First-principles data

Calculations on KFeO₃ (space group Fd3̄m, No. 227) with r2SCAN+U yield a magnetic moment of 3.0 μB per formula unit.
With DFT (PBE), we obtain for TaNiGa (space group F4̄3m, No. 216) a net moment of 0.00 μB/formula unit.
With r2SCAN meta-GGA, we obtain for NiCu (space group Pm3̄m, No. 221) a magnetic moment of 0.3 μB/formula unit.
With r2SCAN meta-GGA, we obtain for Ti₆InSn (space group Amm2, No. 38) a total magnetic moment of 0.00 μB per formula unit.
With DFT (PBE), we obtain for Sc3AlN (space group Pm-3m) a total magnetic moment of 0.00 μB per formula unit.
With r2SCAN+rVV10, we obtain for BaBe₁₁As₂P₆ (space group I4̄m2, No. 119) a magnetic moment of 0.00 μB/formula unit.
With r2SCAN meta-GGA, we obtain for CsGdS₂ (space group P6₃/mmc, No. 194) (remark: other calculations of this phase find no net moment) a net magnetic moment of 7.0 μB/formula unit.
With r2SCAN meta-GGA, we obtain for CuHg2 (space group Immm) a net magnetic moment of 0.00 μB/formula unit.
Calculations on BaSi2-type BaGe₂ with r2SCAN meta-GGA yield a net moment per formula unit of 0.00 μB.
With vdW-DF2, we obtain for Co2PtNiAl2 (space group P4mm) (remark: another spin order may be lower) a total spin moment of 1.30 μB/formula unit.
With AM05+U+SOC, we obtain for CaFeS₂O₈ (space group C2/m, No. 12) (remark: other calculations of this phase find no net moment) a net moment of 4.00 μB/formula unit.
With r2SCAN+rVV10, we obtain for K₃CePu₂Se₆ (space group C2/m, No. 12) a total spin moment per formula unit of 11.00 μB.